First-principles data

## Sr4SeS3 (P4/mmm), at 600 K
r2SCAN+rVV10 results
cubic forces at classical thermal displacements percent of harmonic: 25
four phonon percent of heat carrying phonons scattering: 14
tunnelling percent of conductivity: 5

## CrGeSe<sub>3</sub> (R-3, #148), at a temperature of 300 K
r2SCAN+rVV10 results
cubic forces at classical thermal displacements percent of harmonic: 16
four phonon percent of heat carrying phonons scattering: 3
tunnelling percent of conductivity: 1

## NaSrP (P-62m, #189), at a temperature of 300 K
r2SCAN+rVV10 results
cubic forces at classical thermal displacements percent of harmonic: 17
four phonon percent of heat carrying phonons scattering: 5
tunnelling percent of conductivity: 6

## Tb<sub>3</sub>Au<sub>3</sub>Sb<sub>4</sub> (I-43d, #220), at a temperature of 600 K
DFT (r2SCAN) results
cubic forces at classical thermal displacements percent of harmonic: 28
four phonon percent of heat carrying phonons scattering: 9
tunnelling percent of conductivity: 18

## orthorhombic perovskite TmFeO<sub>3</sub>, at a temperature of 300 K
r2SCAN+U results
cubic forces at classical thermal displacements percent of harmonic: 14
four phonon percent of heat carrying phonons scattering: 12
tunnelling percent of conductivity: 10

## MnTi2O5 (C2/c), at 600 K
r2SCAN+U results
cubic forces at classical thermal displacements percent of harmonic: 21
four phonon percent of heat carrying phonons scattering: 11
tunnelling percent of conductivity: 33

## Mg7NiSi4O16 (P-1), at 600 K
r2SCAN+U results
cubic forces at classical thermal displacements percent of harmonic: 19
four phonon percent of heat carrying phonons scattering: 8
tunnelling percent of conductivity: 17

## BaTe<sub>2</sub>O<sub>6</sub> (Cmcm, #63), at a temperature of 300 K
DFT (r2SCAN) results
cubic forces at classical thermal displacements percent of harmonic: 15
four phonon percent of heat carrying phonons scattering: 16
tunnelling percent of conductivity: 19

## BiAlTeO<sub>6</sub> (P-31c, #163), at a temperature of 300 K
DFT (r2SCAN) results
cubic forces at classical thermal displacements percent of harmonic: 12
four phonon percent of heat carrying phonons scattering: 6
tunnelling percent of conductivity: 6

## SrP (P-62m, #189), at a temperature of 300 K
r2SCAN+rVV10 results
cubic forces at classical thermal displacements percent of harmonic: 21
four phonon percent of heat carrying phonons scattering: 5
tunnelling percent of conductivity: 3

## La<sub>3</sub>Au<sub>3</sub>Sb<sub>4</sub> (I-43d, #220), at a temperature of 300 K
r2SCAN+rVV10 results
cubic forces at classical thermal displacements percent of harmonic: 19
four phonon percent of heat carrying phonons scattering: 4

## SrCa<sub>5</sub>Te<sub>6</sub> (C2/m, #12), at a temperature of 300 K
r2SCAN+rVV10 results
cubic forces at classical thermal displacements percent of harmonic: 20
four phonon percent of heat carrying phonons scattering: 9

## BaZnB2O5 (C2), at 300 K
DFT (r2SCAN) results
cubic forces at classical thermal displacements percent of harmonic: 14
four phonon percent of heat carrying phonons scattering: 19
tunnelling percent of conductivity: 7

## Sr4HfZr3O12 (P-1), at 300 K
DFT (r2SCAN) results
cubic forces at classical thermal displacements percent of harmonic: 14
four phonon percent of heat carrying phonons scattering: 10
tunnelling percent of conductivity: 16

## LaSb<sub>3</sub>O<sub>9</sub> (Cmcm, #63), at a temperature of 300 K
DFT (r2SCAN) results
cubic forces at classical thermal displacements percent of harmonic: 13
four phonon percent of heat carrying phonons scattering: 6
tunnelling percent of conductivity: 5

## BaSn2O3 (C2), at 300 K
DFT (r2SCAN) results
cubic forces at classical thermal displacements percent of harmonic: 19
four phonon percent of heat carrying phonons scattering: 14
tunnelling percent of conductivity: 13

## half-Heusler YNiBi (F-43m), at 600 K
DFT (r2SCAN) results
cubic forces at classical thermal displacements percent of harmonic: 21
four phonon percent of heat carrying phonons scattering: 10
tunnelling percent of conductivity: 2

## KSb<sub>2</sub> (C2/m, #12), at a temperature of 300 K
r2SCAN+rVV10 results
cubic forces at classical thermal displacements percent of harmonic: 23
four phonon percent of heat carrying phonons scattering: 14
tunnelling percent of conductivity: 6

## NaP<sub>2</sub> (C2/m, #12), at a temperature of 300 K
DFT (r2SCAN) results
cubic forces at classical thermal displacements percent of harmonic: 17
four phonon percent of heat carrying phonons scattering: 28
tunnelling percent of conductivity: 6

## Zn3WN4 (Pmn21), at 300 K
DFT (r2SCAN) results
cubic forces at classical thermal displacements percent of harmonic: 15
four phonon percent of heat carrying phonons scattering: 9
tunnelling percent of conductivity: 0.00

## PtSe (P42/mmc), at 300 K
DFT (r2SCAN) results
cubic forces at classical thermal displacements percent of harmonic: 14
four phonon percent of heat carrying phonons scattering: 9
tunnelling percent of conductivity: 0.00

## Ni<sub>5</sub>Al<sub>3</sub> (Cmmm, #65), at a temperature of 300 K
DFT (r2SCAN) results
cubic forces at classical thermal displacements percent of harmonic: 15
four phonon percent of heat carrying phonons scattering: 5
tunnelling percent of conductivity: 3

## Ca2LaRuO6 (calcium lanthanum ruthenium oxide) (#7), at 600 K
DFT (r2SCAN) results
cubic forces at classical thermal displacements percent of harmonic: 22
four phonon percent of heat carrying phonons scattering: 22
tunnelling percent of conductivity: 47

## Sr<sub>2</sub>GdCu<sub>2</sub>RuO<sub>8</sub> (P4/mbm, #127), at a temperature of 300 K
DFT (r2SCAN) results
cubic forces at classical thermal displacements percent of harmonic: 18
four phonon percent of heat carrying phonons scattering: 13
tunnelling percent of conductivity: 18